First-principles data

AuAgSiSe3 (Cc, #9); AMSET without the carriers' screening of phonons (r²SCAN's bands fitted to HSE06's, with spin-orbit coupling); mobility of electrons at 600 K by AMSET 34 cm²/(V s); Seebeck coefficient with 10¹⁹ electrons per cm³ at 600 K by AMSET -290 μV/K; mobility of electrons at 600 K by AMSET along the second-best axis 27 cm²/(V s); rate at which polar phonons scatter electrons in the pure crystal at 600 K 92.5 per ps; share of polar phonons in the pure crystal's scattering of electrons at 600 K 88 %; ratio of the best axis's peak power factor with electrons at 600 K by AMSET to the worst axis's at that doping 1.8